Formula, Symmetry, Case, Theory, Remark, Result
Ir7Sn4B3, P63/m, -, r²SCAN, -, calculated band gap 0.0 eV
kyanite (Al2SiO5), P-1, "Al on Si's site, site 2i at 0.31 0.29 0.67", HSE, further charges may be stable, emission width at 300 K (electron capture at charge 0) 0.85 eV